Computed values

1. Cs2NpO2Se2 (C2/m, #12): r2SCAN+rVV10 magnetic moment 0.00 μB/atom
2. Ga3AlO6 (R-3), holes: r2SCAN+SOC thermoelectric power (TEP) at 600 K with doping of 1e+18 per cubic centimetre 820 μV/K, thermoelectric power (TEP) at 600 K with doping of 1e+19 per cubic centimetre 621 μV/K, thermoelectric power (TEP) at 600 K with doping of 1e+20 per cubic centimetre 423 μV/K, thermoelectric power (TEP) at 600 K with doping of 1e+21 per cubic centimetre 230 μV/K
3. Rb2PdF6 (Fm-3m, #225), Ba dopant on a Rb site: r2SCAN with HSE06 band edges (remark: further charges may be stable; Its formation energy is below zero at every Fermi level, so either the crystal takes up this defect in bulk, or a competing phase that would limit it isn't listed) luminescence band width at 300 K for capture of a hole by the defect with charge 0 0.73 eV
4. Sr2YBiO6 (Fm-3m, #225): DFT-r2SCAN O 2p PDOS per atom integrated over occupied states 5.1, centre of gravity of the occupied O 2p states with respect to the top of the valence band -1.58 eV
5. Pd12PtSb3 (P4/mmm, #123): DFT-r2SCAN average Bader volume of Pd 15.5 Å^3, average Bader volume of Pt 17.7 Å^3, average Bader volume of Sb 17.0 Å^3
6. R-3m AgScO2(01-12) on Fd-3m Si(110): r2SCAN+rVV10 interfacial work of separation 2.05 J m⁻², minimum interfacial distance 1.67 Å, interface dipole -1.65 eV
7. Ba2Au7As (P-4m2, #115): DFT-r2SCAN DOS at the Fermi level 0.27 per eV per atom
8. MgV2O5 (Cmcm, #63): DFT-PBEsol ΔEf -2.51 eV atom⁻¹
9. Mg2RuIr5B2 (P4/mbm, #127): DFT-r2SCAN nearest-neighbour Ir–B distance 2.14 Å, nearest-neighbour Ru–Ir distance 2.65 Å, nearest-neighbour Mg–B distance 2.70 Å
10. Nb4CP2 (P-62m): DFT-r2SCAN interband ε2 averaged over 800–2500 nm 42
11. (102)-oriented Y7Ga16Sb surface (Amm2, #38), another cut: DFT-r2SCAN surface energy σ 0.95 J m⁻²
12. Ba2La3Si3O12F (P6_3/m, #176), at 600 K: DFT-r2SCAN frequency at which the normalised accumulated lattice thermal conductivity reaches 50% 44 cm⁻¹, frequency at which the normalised accumulated lattice thermal conductivity reaches 90% 136 cm⁻¹
13. NbPt2SeS2Te3 (Cm, #8): vdW-DF2 (remark: doubtful: it includes the strain energy of another functional's geometry) ΔEf -0.25 eV atom⁻¹
14. rock-salt yttrium monotelluride: r2SCAN+rVV10 DOS at the Fermi level 0.56 per eV per atom
15. cubic zinc sulfide (100) on top of copper tungsten sulfide (001): r2SCAN+rVV10 interfacial work of separation 0.46 J m⁻², minimum interfacial distance 2.78 Å, interface dipole 1.05 eV
16. Cu2NiZrO4 (P2/m, #10): PET-OMat-S (machine-learned potential) softest optical mode frequency at q = 0 (negative if unstable) 29.49 cm⁻¹